DFT results

formula  space group  theory  result
RbCdYF6  P312  SevenNet-0 (machine-learned potential)  cell volume (9 atoms) 191.3 Å³
CaAu2SiSe4  I222  r2SCAN meta-GGA  volume of the unit cell 424.2 Å³; number of formula units Z 2
NiAs-type SnCu  -  r2SCAN meta-GGA  unit cell volume (4 atoms) 74.58 Å³
AgF (silver(I) fluoride)  I4/mmm  DFT (PBEsol)  unit cell volume (4 atoms) 58.10 Å³
Eu2HOBr  Cmme  r2SCAN meta-GGA  conventional cell volume 419.2 Å³; number of formula units Z 4
K2CrCl4 (potassium tetrachlorochromate(II))  Cmce  r2SCAN meta-GGA  unit-cell volume (Z = 4) 766.9 Å³
C14H18Br2N2Pd  P-1  r2SCAN+D3(BJ)  unit cell volume 371.7 Å³; number of formula units Z 1; volume per atom 10.05 Å³
Cs2VFeF8  P2/c  PBE+U  unit cell volume (Z = 2) 421.0 Å³
K2RuONCl5 (potassium pentachloronitrosylruthenate(II))  Pnma  r2SCAN+rVV10  volume of the unit cell 915.2 Å³; number of formula units Z 4
Ti5Cu3Pt2  P3m1  DFT (PBEsol)  cell volume (Z = 1) 147.1 Å³
Co2BaAsPO8  R3  MACE-MPA-0 (machine-learned potential)  unit cell volume (hexagonal axes) 522.3 Å³; number of atoms in the cell 39
Ti2Se  P6_3/mmc  r2SCAN meta-GGA  conventional cell volume (Z = 2) 105.2 Å³
NbBiC2  P3m1  PBE+D3(BJ)  cell volume V (Z = 2) 135.7 Å³
Ag4GeO4 (silver orthogermanate)  P4_2/n  r2SCAN meta-GGA  unit cell volume 273.6 Å³; number of atoms in the cell 18
BaCoO2  P3121  r2SCAN meta-GGA  cell volume V 198.6 Å³; number of atoms in the cell 12
LaZnSrBaTe4  P2/m  r2SCAN meta-GGA  volume of the unit cell (8 atoms) 285.1 Å³